DFT results

Crystal, Space group, Case, Method, Remark, Result
LaPtP, P-6m2, -, DFT-PBEsol, -, minimum optical phonon frequency ω_min at the Γ point (imaginary modes negative) 38.80 cm^-1; phonon-limited basal-plane resistivity at 300 K 53.18 μΩ-cm; c-axis resistivity due to electron-phonon scattering at 300 K 64.03 μΩ-cm; dimensionless electron–phonon coupling λel-ph 0.324; electron mean free path λ (300 K) 6.034 nm
RhPt5, Cmmm, -, hybrid DFT (HSE06), -, minimum optical phonon frequency ω_min at the Γ point (imaginary modes negative) 98.09 cm^-1
MgYAu2Cd2, P-3m1, +0.5% (0001) biaxial strain, DFT (r2SCAN), -, minimum optical phonon frequency ω_min at the Γ point (imaginary modes negative) 47.55 cm^-1
Ag5BrI4, I4/mmm, cell parameters taken from Na5BrI4, DFT (r2SCAN), -, minimum optical phonon frequency ω_min at the Γ point (imaginary modes negative) -37.74 cm^-1; mean high-frequency relative permittivity 5.447; long-wavelength refractive index n∞ averaged over polarisation directions 2.334; signed birefringence (nε − nω) -0.041
TaW, Fd-3m, -, optPBE-vdW, -, minimum optical phonon frequency ω_min at the Γ point (imaginary modes negative) 158.2 cm^-1
ScSeF, P63/mmc, -, DFT-PBEsol, -, minimum optical phonon frequency ω_min at the Γ point (imaginary modes negative) 95.48 cm^-1
ZrPd5, Cmmm, -, MACE-MPA-0 (machine-learned potential), -, minimum optical phonon frequency ω_min at the Γ point (imaginary modes negative) 105.9 cm^-1
MgLa3O, Pm-3m, -, MACE-MPA-0 (machine-learned potential), -, minimum optical phonon frequency ω_min at the Γ point (imaginary modes negative) 47.58 cm^-1
Y2ScInN4, Cmmm, -, optB88-vdW, -, minimum optical phonon frequency ω_min at the Γ point (imaginary modes negative) 88.68 cm^-1
GaAl2N3, I4/mmm, -, PET-MAD-S 1.6 (machine-learned potential), -, minimum optical phonon frequency ω_min at the Γ point (imaginary modes negative) 206.4 cm^-1; mean phonon thermal conductivity κph at a temperature of 300 K 21.24 W/mK; in-plane (⊥ c) lattice thermal conductivity at 300 K 22.86 W/mK; κL along the c axis at 300 K 18.00 W/mK; directionally averaged lattice thermal conductivity at 300 K without isotope scattering 21.37 W/mK
HgZn3S3Se, P3m1, -, DFT (r2SCAN), -, minimum optical phonon frequency ω_min at the Γ point (imaginary modes negative) 27.87 cm^-1; mean phonon thermal conductivity κph at a temperature of 300 K 3.006 W/mK; in-plane (⊥ c) lattice thermal conductivity at 300 K 3.846 W/mK; directionally averaged lattice thermal conductivity at 300 K without isotope scattering 3.109 W/mK
BaTa2As2O11, R-3m, "+2.4% biaxial strain in the (11-20) plane, other dimensions held", DFT-PBEsol, -, minimum optical phonon frequency ω_min at the Γ point (imaginary modes negative) -67.49 cm^-1; mean high-frequency relative permittivity 3.887; long-wavelength refractive index n∞ averaged over polarisation directions 1.971
SrScNi2Ga2, P-3m1, -, SevenNet-l3i5 (machine-learned potential), -, minimum optical phonon frequency ω_min at the Γ point (imaginary modes negative) 63.64 cm^-1
Mg3Zn4O7, R3m, "(0001) plane strained biaxially by +3%, remaining dimensions unchanged", DFT-PBEsol, -, minimum optical phonon frequency ω_min at the Γ point (imaginary modes negative) 48.97 cm^-1
Sb3AlNAs3, Cm, -1.5% (001) biaxial strain, DFT (r2SCAN), doubtful: it relaxed to a cell whose proportions differ from the given one's by over 8%, minimum optical phonon frequency ω_min at the Γ point (imaginary modes negative) 28.92 cm^-1
Sr3Hf2PbO9, P-3m1, -, DFT (r2SCAN), -, minimum optical phonon frequency ω_min at the Γ point (imaginary modes negative) -140.4 cm^-1; mean high-frequency relative permittivity 4.209; long-wavelength refractive index n∞ averaged over polarisation directions 2.051; signed birefringence (nε − nω) -0.002
Ga5PAs2Sb2, Imm2, -, DFT (r2SCAN), -, minimum optical phonon frequency ω_min at the Γ point (imaginary modes negative) 55.63 cm^-1; mean phonon thermal conductivity κph at a temperature of 300 K 21.38 W/mK; directionally averaged lattice thermal conductivity at 300 K without isotope scattering 21.87 W/mK
Sc2FeRuIn2, Amm2, uniaxial strain ε = +1.2% along [100], hybrid DFT (HSE06), -, minimum optical phonon frequency ω_min at the Γ point (imaginary modes negative) 114.3 cm^-1
CrPt3, Pm-3m, cell parameters taken from CrAu3, SevenNet-l3i5 (machine-learned potential), -, minimum optical phonon frequency ω_min at the Γ point (imaginary modes negative) 71.87 cm^-1
TiAlSi, P3212, -, N12, -, minimum optical phonon frequency ω_min at the Γ point (imaginary modes negative) 116.1 cm^-1
InGa4P5, R3m, uniaxial strain ε = -1% along [0001], DFT (r2SCAN), -, minimum optical phonon frequency ω_min at the Γ point (imaginary modes negative) 49.52 cm^-1; mean high-frequency relative permittivity 9.473; long-wavelength refractive index n∞ averaged over polarisation directions 3.078
CsBiTe2, R3m, -, PET-OMat-S+D3(BJ) (machine-learned potential), -, minimum optical phonon frequency ω_min at the Γ point (imaginary modes negative) 45.48 cm^-1; mean phonon thermal conductivity κph at a temperature of 300 K 1.178 W/mK; in-plane (⊥ c) lattice thermal conductivity at 300 K 1.255 W/mK; κL along the c axis at 300 K 1.023 W/mK; directionally averaged lattice thermal conductivity at 300 K without isotope scattering 1.182 W/mK
NiCr, Pmma, -, SevenNet-l3i5 (machine-learned potential), -, minimum optical phonon frequency ω_min at the Γ point (imaginary modes negative) 80.58 cm^-1
Ti2Cu2Co2ZnAl, P-4m2, -, SevenNet-0 (machine-learned potential), -, minimum optical phonon frequency ω_min at the Γ point (imaginary modes negative) -35.47 cm^-1
In4BSb5, Imm2, -0.5% (001) biaxial strain, DFT-PBEsol, -, minimum optical phonon frequency ω_min at the Γ point (imaginary modes negative) 31.43 cm^-1
ZrTaGaC, P-3m1, -, hybrid DFT (HSE06), -, minimum optical phonon frequency ω_min at the Γ point (imaginary modes negative) 67.79 cm^-1
SrRu2O6, P-31m, "(10-10) plane strained biaxially by +1.6%, remaining dimensions unchanged", DFT-PBEsol, -, minimum optical phonon frequency ω_min at the Γ point (imaginary modes negative) 102.8 cm^-1
Ca3Ag2Ga, P4/mmm, -, DFT (LDA), -, minimum optical phonon frequency ω_min at the Γ point (imaginary modes negative) 68.70 cm^-1
As2SeTe2, R-3m, -, DFT (LDA), -, minimum optical phonon frequency ω_min at the Γ point (imaginary modes negative) 56.66 cm^-1
CsSbCl6, R-3, -, PET-OMat-S (machine-learned potential), -, minimum optical phonon frequency ω_min at the Γ point (imaginary modes negative) 21.16 cm^-1
ScNbIn, I4mm, -, PET-OMat-S (machine-learned potential), -, minimum optical phonon frequency ω_min at the Γ point (imaginary modes negative) 146.8 cm^-1
Cr8Al3B, P422, cell parameters taken from W8Al3B, DFT (r2SCAN), -, minimum optical phonon frequency ω_min at the Γ point (imaginary modes negative) 76.37 cm^-1